Calculated properties

Calculations on CrVO4-type TiPO4 (Cmcm) with r2SCAN+U and HSE06 yield a highest longitudinal-optic (LO) polar mode frequency of 1205 cm^-1. Calculations on Fe2Rh6B (Fm-3m) with DFT (r2SCAN) yield a 11 component of the elastic stiffness tensor in Voigt notation of 355 GPa, a 12 component of the elastic stiffness tensor in Voigt notation of 179 GPa and a 44 component of the elastic stiffness tensor in Voigt notation of 112 GPa. Calculations on MnGa2I6Cl2 (C2/m) with r2SCAN+U+rVV10 yield an effective mass of electrons of 0.76 m0. With r2SCAN + SOC, we obtain for Al3FeSc2 (R-3m) a magnetocrystalline anisotropy K of -0.24 MJ/m³, an anisotropy energy E_ani of -0.16 meV per magnetic atom and a μ₀M_spin of 0.33 T. Calculations on SrSb2F10 (Cc) with r2SCAN+rVV10 yield a theoretical direct gap E_g^dir of 4.15 eV and a theoretical E_gap with SO coupling of 3.96 eV. Calculations on Al2Rh3B2 (Cmmm) with DFT (r2SCAN) yield a density ρ of 8.00 g/cm³, a decomposition energy (negative if stable) of 221 meV per atom, a crystal binding energy relative to isolated atoms of 5.70 eV per atom and a DOS at the Fermi level of 0.38 per eV per atom. With DFT (r2SCAN), we obtain for Ru2ZnBa3O9 (P-3m1) a barium phonon band centre of 114 cm^-1, a zinc phonon band centre of 156 cm^-1, a ruthenium phonon band centre of 258 cm^-1 and an oxygen phonon band centre of 384 cm^-1. Calculations on Hf3Zr4TiN8 (R-3m) with DFT (r2SCAN) yield an absolute value of the nuclear quadrupole coupling constant of titanium of 0.513 MHz and a highest Ti NQR frequency of 0.110 MHz. Calculations on Bi2Ba2O5 (P4/mmm) with r2SCAN + SOC (remark: The undoped crystal's own electrons and holes change the coefficient by 10 μV/K or more up to 10²⁰ per cm³ at 300 K, up to 10²⁰ at 600 K and up to 10²⁰ at 900 K, and the second set's often at heavier doping and lower temperature too. Those values, of which some even have their sign reversed, hang on the overlap, and on giving electrons and holes the same relaxation time. r2SCAN can close a real gap. HSE06 gives these bands no gap) yield a 300 K thermoelectric power (TEP) without doping of -14 uV/K, a 600 K thermoelectric power (TEP) without doping of -25 uV/K and a 900 K thermoelectric power (TEP) without doping of -33 uV/K. With r2SCAN+rVV10, we obtain for rhombohedral B13C2(0001) with a tetragonal TiSb2(110) overlayer a W_sep of 3.09 J/m^2, a minimum distance across the interface d_min of 2.22 Å and an interfacial contact potential of -0.67 eV. Calculations on amorphous Hf0.7Ga0.3O1.85 with r2SCAN+rVV10 (remark: a learned potential made the glass) yield an electronic dielectric constant of 4.13 and a static permittivity ε_s of 17.9. Calculations on Pt3Co3Hf2 (Pmmm) with DFT (r2SCAN) yield a plasma frequency of 3.46 eV, a Fermi-surface rms average of v_F of 4.86 ×10⁵ m/s, an electrical resistivity times electron MFP of 23.0 ×10⁻¹⁶ Ω m², a minimum plasma frequency of 2.63 eV, a largest principal value of ω_p of 4.02 eV and a resistivity scaling figure of merit ρλ for the best axis of 16.3 ×10⁻¹⁶ Ω m².